We ran HSE06 + spin-orbit coupling on holes in RbLaNb2O7 [Imma] (remark: The holes are so heavy that they may hop rather than move in bands, which the calculation assumes) and found that its thermopower S with 1e+18 carriers/cm³ at 300 K is 727 uV/K, its thermopower S with 1e+19 carriers/cm³ at 300 K is 529 uV/K, its thermopower S with 1e+20 carriers/cm³ at 300 K is 331 uV/K and its thermopower S with 1e+21 carriers/cm³ at 300 K is 142 uV/K.
We ran HSE06 + spin-orbit coupling on conduction-band electrons in ScSbS3 [P2_1/m, #11] and found that its thermopower S with 1e+18 carriers/cm³ at 300 K is -507 uV/K, its thermopower S with 1e+19 carriers/cm³ at 300 K is -312 uV/K, its thermopower S with 1e+20 carriers/cm³ at 300 K is -135 uV/K and its thermopower S with 1e+21 carriers/cm³ at 300 K is -24 uV/K.
When valence-band holes in SrZnAs2O7 [P2_1/c, #14] is calculated with HSE06 + spin-orbit coupling (remark: The holes are so heavy that they may hop rather than move in bands, which the calculation assumes), the thermopower S with 1e+18 carriers/cm³ at 300 K is 757 uV/K, the thermopower S with 1e+19 carriers/cm³ at 300 K is 559 uV/K, the thermopower S with 1e+20 carriers/cm³ at 300 K is 361 uV/K and the thermopower S with 1e+21 carriers/cm³ at 300 K is 166 uV/K.
We ran HSE06 + spin-orbit coupling on conduction-band electrons in AsOF3 [P1, #1] and found that its thermopower S with 1e+18 carriers/cm³ at 300 K is -454 uV/K, its thermopower S with 1e+19 carriers/cm³ at 300 K is -260 uV/K, its thermopower S with 1e+20 carriers/cm³ at 300 K is -97 uV/K and its thermopower S with 1e+21 carriers/cm³ at 300 K is -25 uV/K.
When holes in CuAlTeS [Cc] is calculated with HSE06 + spin-orbit coupling, the thermopower S with 1e+18 carriers/cm³ at 300 K is 431 uV/K, the thermopower S with 1e+19 carriers/cm³ at 300 K is 242 uV/K, the thermopower S with 1e+20 carriers/cm³ at 300 K is 107 uV/K and the thermopower S with 1e+21 carriers/cm³ at 300 K is 81 uV/K.
We ran HSE06 + spin-orbit coupling on conduction-band electrons in In3AsTeSe2 [Cm, #8] and found that its thermopower S with 1e+18 carriers/cm³ at 300 K is -226 uV/K, its thermopower S with 1e+19 carriers/cm³ at 300 K is -80 uV/K and its thermopower S with 1e+20 carriers/cm³ at 300 K is -24 uV/K.
We ran r2SCAN + spin-orbit coupling on conduction-band electrons in CaB2S3O13 [P2_1/m, #11] and found that its thermopower S with 1e+18 carriers/cm³ at 300 K is -433 uV/K, its thermopower S with 1e+19 carriers/cm³ at 300 K is -240 uV/K and its thermopower S with 1e+20 carriers/cm³ at 300 K is -81 uV/K.
When conduction-band electrons in MgGeF6 [Fm-3m, #225] is calculated with HSE06 + spin-orbit coupling, the thermopower S with 1e+18 carriers/cm³ at 300 K is -422 uV/K, the thermopower S with 1e+19 carriers/cm³ at 300 K is -230 uV/K and the thermopower S with 1e+20 carriers/cm³ at 300 K is -78 uV/K.